Hf2CoAu in #11; DFT (r2SCAN); conventional cell volume: 142.3 Å³; number of atoms in the cell: 8
Bi2CdO4 in #2; DFT (r2SCAN); conventional cell volume (Z = 2): 248.2 Å³; volume per atom: 17.73 Å³
Sn3Si2GeO12 in #3; DFT (r2SCAN); conventional cell volume: 284.1 Å³; number of atoms in the cell: 18
Zr2Pt6B in #225; DFT (PBEsol); conventional cell volume (36 atoms): 554.1 Å³; volume per atom: 15.39 Å³
RuC2 in #59; PET-MAD-S 1.6 (machine-learned potential); conventional cell volume: 56.78 Å³; number of formula units Z: 2
AlB3N2P2 in #44; GFN1-xTB (tight binding) (remark: doubtful: it relaxed to a cell whose proportions differ from the given one's by over 8%); conventional cell volume: 214.8 Å³; number of formula units Z: 2
rock-salt lithium bromide; r²SCAN+D3(BJ); conventional cell volume: 157.4 Å³; number of formula units Z: 4
β-cesium tin triiodide; r²SCAN+rVV10; conventional cell volume: 459.1 Å³; number of atoms in the cell: 10; volume per atom: 45.91 Å³
cassiterite (stannic oxide); r²SCAN+rVV10; conventional cell volume: 72.00 Å³; number of formula units Z: 2
In2Al2AsSb3 in #25; DFT (PBE); conventional cell volume (8 atoms): 250.9 Å³
Y5GaN6 in #187; MACE-MPA-0+D3(BJ) (machine-learned potential); conventional cell volume: 193.0 Å³; number of formula units Z: 1
Sr3UPu2P6 in #12; r²SCAN+rVV10; conventional cell volume (Z = 2): 618.7 Å³
VTcB in #63; DFT (r2SCAN); conventional cell volume: 129.4 Å³; number of atoms in the cell: 12
Cs3Sn4Cl12 in #229; r²SCAN+rVV10; conventional cell volume: 1276 Å³; number of atoms in the cell: 38
Zn3CoTaN4 in #62; DFT (r2SCAN); conventional cell volume: 475.9 Å³; number of formula units Z: 4
MgNi12Al3 in #123; DFT (r2SCAN); conventional cell volume: 178.4 Å³; number of formula units Z: 1